Simulation summary

| Compound | Space group | Functional | Remark | Result |
|---|---|---|---|---|
| LiNOSi | Pca21 | r²SCAN | signs depend on the cell's orientation | piezoelectric stress constant (e15) 0.10 C/m²; piezoelectric stress constant (e24) 0.16 C/m²; piezoelectric stress constant (e31) 0.07 C/m²; piezoelectric stress constant (e32) 0.25 C/m²; piezoelectric stress constant (e33) -1.15 C/m² |
| AsIn2P | P-4m2 | r2SCAN+rVV10 and r2SCAN | signs depend on the cell's orientation | piezoelectric stress constant (e15) -0.03 C/m²; piezoelectric stress constant (e31) -0.02 C/m² |
| Tl3Cu3Ta2S8 | C2 | r2SCAN+rVV10 and r2SCAN | signs depend on the cell's orientation | piezoelectric stress constant (e34) -0.06 C/m²; piezoelectric stress constant (e36) 0.05 C/m² |
| AlBiHf2Pt2 | I-42d | r²SCAN | signs depend on the cell's orientation | piezoelectric stress constant (e14) -0.07 C/m²; piezoelectric stress constant (e36) 0.04 C/m² |
| CaMn2O8Sr3 | P4mm | r2SCAN+U and HSE06 | signs depend on the cell's orientation | piezoelectric stress constant (e15) 0.30 C/m²; piezoelectric stress constant (e31) -0.04 C/m²; piezoelectric stress constant (e33) -0.25 C/m² |
| Ba3Ge6N4O9 | P3 | r²SCAN | signs depend on the cell's orientation | piezoelectric stress constant (e11) -0.04 C/m²; piezoelectric stress constant (e14) 0.06 C/m²; piezoelectric stress constant (e15) 0.24 C/m²; piezoelectric stress constant (e22) 0.00 C/m²; piezoelectric stress constant (e31) 0.18 C/m²; piezoelectric stress constant (e33) -0.21 C/m² |
| K3O10S2V | P21 | r²SCAN | signs depend on the cell's orientation | piezoelectric stress constant (e14) -0.09 C/m²; piezoelectric stress constant (e16) -0.12 C/m²; piezoelectric stress constant (e21) -0.05 C/m²; piezoelectric stress constant (e22) -0.15 C/m²; piezoelectric stress constant (e23) -0.08 C/m²; piezoelectric stress constant (e25) 0.01 C/m² |
| NaH2PO4·H2O | Pna21 | r²SCAN | signs depend on the cell's orientation | piezoelectric stress constant (e15) -0.01 C/m²; piezoelectric stress constant (e24) -0.07 C/m²; piezoelectric stress constant (e31) -0.01 C/m²; piezoelectric stress constant (e32) -0.11 C/m²; piezoelectric stress constant (e33) -0.17 C/m² |
| Al2O4Sr | C2 | r²SCAN | signs depend on the cell's orientation | piezoelectric stress constant (e14) -0.01 C/m²; piezoelectric stress constant (e16) -0.60 C/m²; piezoelectric stress constant (e21) -0.28 C/m²; piezoelectric stress constant (e22) -0.94 C/m²; piezoelectric stress constant (e23) -0.01 C/m²; piezoelectric stress constant (e25) -0.12 C/m² |
| In2Se3TeZn | P1 | r2SCAN+rVV10 and r2SCAN | signs depend on the cell's orientation | piezoelectric stress constant (e31) 0.03 C/m²; piezoelectric stress constant (e32) -0.04 C/m²; piezoelectric stress constant (e33) -0.01 C/m²; piezoelectric stress constant (e34) 0.03 C/m²; piezoelectric stress constant (e35) 0.03 C/m²; piezoelectric stress constant (e36) -0.21 C/m² |
| AlCu2GaS4 | I-4 | r²SCAN | signs depend on the cell's orientation | piezoelectric stress constant (e14) 0.11 C/m²; piezoelectric stress constant (e15) 0.03 C/m²; piezoelectric stress constant (e31) 0.02 C/m²; piezoelectric stress constant (e36) 0.11 C/m² |
| CaAl2Sb2O7 | R32 | r²SCAN | signs depend on the cell's orientation | piezoelectric stress constant (e11) -0.08 C/m²; piezoelectric stress constant (e14) -0.09 C/m² |